## Sc2Te3 [P21/m]
r2SCAN+rVV10 shifted to the HSE06 gap results
n (λ = 589 nm, E at 17° to a): 3.71
refractive index along the b axis at 589 nm: 3.85
n (λ = 589 nm, E at 30° to c): 3.83

## Ca6Ni5O15 [P21, #4]
r2SCAN+U shifted to the HSE06 gap results
refractive index along the b axis at 589 nm: 2.40
n (λ = 589 nm, E at 43° to a): 2.41
n (λ = 589 nm, E at 38° to c): 2.69

## Cs2ThSnTe4 [P2/m, #10]
r2SCAN+rVV10 shifted to the HSE06 gap results
refractive index (589 nm, nearly ⊥ ab plane): 2.83
refractive index along the b axis at 589 nm: 3.58
n (λ = 589 nm, E at 3° to a): 3.85

## Ca2PtO4 [Imma]
r2SCAN shifted to the HSE06 gap results
index of refraction along a at a wavelength of 589 nm: 2.26
refractive index along the b axis at 589 nm: 2.03
RI at 589 nm (along c): 2.15

## FrTcO4 [I41/amd, #141]
r2SCAN shifted to the HSE06 gap results
refractive index for 589 nm light polarised normal to the c axis: 1.90
RI at 589 nm (along c): 1.88

## BaMgBe2(BO3)2F2 [P-3c1, #165]
r2SCAN shifted to the HSE06 gap results
refractive index for 589 nm light polarised normal to the c axis: 1.66
RI at 589 nm (along c): 1.62

## SrSnSiS4 [P21/m, #11]
r2SCAN shifted to the HSE06 gap results
RI (589 nm, ⊥ bc plane): 2.54
RI at 589 nm (along c): 2.65
refractive index along the b axis at 589 nm: 2.66

## NiV3(PO4)4 [Pm, #6]
r2SCAN+U shifted to the HSE06 gap results
n (λ = 589 nm, E at 9° to c): 0.74
refractive index at 589 nm nearly parallel to a*: 1.73
refractive index along the b axis at 589 nm: 1.80

## CuRhF6 [P-31c, #163]
r2SCAN shifted to the HSE06 gap results
refractive index for 589 nm light polarised normal to the c axis: 0.76
RI at 589 nm (along c): 0.28

## BaBO2(OH) [P21/c]
r2SCAN shifted to the HSE06 gap results
n (λ = 589 nm, E at 27° to c): 1.61
refractive index along the b axis at 589 nm: 1.66
n (λ = 589 nm, E at 53° to a): 1.67

## RaTa6O16 [Amm2]
r2SCAN shifted to the HSE06 gap results
index of refraction along a at a wavelength of 589 nm: 2.36
refractive index along the b axis at 589 nm: 2.11
RI at 589 nm (along c): 2.18

## In(SeH)Se [Pc, #7]
r2SCAN+rVV10 shifted to the HSE06 gap results
n (λ = 589 nm, E at 8° to c): 2.51
refractive index along the b axis at 589 nm: 2.52
refractive index at 589 nm nearly parallel to a*: 2.67

## orthorhombic InVO4
r2SCAN shifted to the HSE06 gap results
index of refraction along a at a wavelength of 589 nm: 2.01
refractive index along the b axis at 589 nm: 2.04
RI at 589 nm (along c): 2.10

## C2H5N3NaO4PS [P-1]
r2SCAN+rVV10 shifted to the HSE06 gap results
n (λ = 589 nm, E at 50° to c): 1.57
589 nm refractive index along an indicatrix axis inclined at 27° to b: 1.73
n (λ = 589 nm, E at 46° to a): 1.83

## K2MgCdAs2 [P-4m2]
r2SCAN+rVV10 shifted to the HSE06 gap results
refractive index for 589 nm light polarised normal to the c axis: 3.12
RI at 589 nm (along c): 3.09

## ZnMnO(AsO4) [Pnma, #62]
r2SCAN+U shifted to the HSE06 gap results
index of refraction along a at a wavelength of 589 nm: 1.86
refractive index along the b axis at 589 nm: 2.05
RI at 589 nm (along c): 1.94